Simulation summary

## Hg2SSe (Cm)
vdW-DF-C09 results
cell volume: 662.5 Å³
number of atoms in the cell: 24

## CuPd5As (P4/mmm)
r²SCAN results
unit-cell volume (7 atoms): 106.4 Å³
volume per atom: 15.20 Å³

## Th$_2$AsN$_2$ (I4/mmm)
GGA-PBE results
cell volume V (10 atoms): 213.2 Å³
volume per atom: 21.32 Å³

## BaRu$_2$Si$_2$ (Fddd)
r²SCAN results
volume of the conventional unit cell: 813.6 Å³
number of atoms in the cell: 40

## PdPt$_3$P$_2$Te$_6$ (C2/m)
MACE-MPA-0 (machine-learned potential) results
unit-cell volume: 590.2 Å³
number of formula units Z: 2
volume per atom: 24.59 Å³

## Li$_2$LuCl$_5$ (I4/m)
WC results
volume of the conventional unit cell (Z = 2): 361.1 Å³

## WTi2 (I4/mmm)
EAM (force field) results
unit-cell volume (Z = 2): 101.8 Å³

## zinc blende GaP (F$\bar{4}$3m)
PBE+D3(BJ) results
unit cell volume: 162.9 Å³
number of formula units Z: 4

## ordered Hf$_{0.5}$Zr$_{0.5}$TiPd (P4mm)
GGA-PBEsol results
unit-cell volume (6 atoms): 104.0 Å³

## InGa3As2Sb2 (R3m)
DFT-LDA results
volume of the conventional unit cell (hexagonal axes): 633.5 Å³
number of formula units Z: 3
volume per atom: 26.39 Å³

## Zr$_4$Ta (P$\bar{1}$)
PET-OMat-S (machine-learned potential) results
unit-cell volume (Z = 1): 110.3 Å³

## Sc$_3$AlN$_4$ (Pmmm)
r²SCAN results
unit cell volume: 85.40 Å³
number of formula units Z: 1
volume per atom: 10.67 Å³

## Cu$_3$In$_2$ (P$\bar{3}$m1)
PET-OMAD-S (machine-learned potential) results
conventional cell volume: 81.77 Å³
number of atoms in the cell: 5
volume per atom: 16.35 Å³

## Mn$_2$CoAgSb$_2$ (R3m)
GGA-PBE results
conventional cell volume (hexagonal axes): 344.6 Å³
number of formula units Z: 3

## Ca$_2$In (Pnma)
r²SCAN results
cell volume V: 386.6 Å³
number of atoms in the cell: 12

## Ba2SrAu3O6 (C2/m)
GGA-PBEsol results
unit cell volume: 515.3 Å³
number of formula units Z: 2

## orthorhombic CaBr$_2$
B3LYP results
unit cell volume: 212.1 Å³
number of atoms in the cell: 6
volume per atom: 35.35 Å³

## Ru$_3$Zn (P2$_1$/m)
r²SCAN results
unit-cell volume (16 atoms): 217.1 Å³

## BaPbV$_2$O$_7$ (P2$_1$)
r²SCAN+rVV10 results
volume of the unit cell: 676.3 Å³
number of formula units Z: 4

## Na4PbBi3 (Pmma)
r²SCAN+rVV10 results
conventional cell volume: 444.5 Å³
number of atoms in the cell: 16

## InSiS3 (C2/m)
rVV10 results
volume of the conventional unit cell (20 atoms): 458.0 Å³

## Nb$_4$Rh$_4$Ga$_2$BiSb (I$\bar{4}$)
HSE results
cell volume V: 446.2 Å³
number of atoms in the cell: 24

## ScInS3 (P21/m)
r²SCAN+rVV10 results
volume of the unit cell: 244.7 Å³
number of formula units Z: 2

## HgInPS (Cm)
PET-MAD-S 1.6+D3(BJ) (machine-learned potential) results
volume of the conventional unit cell: 203.3 Å³
number of formula units Z: 2
volume per atom: 25.41 Å³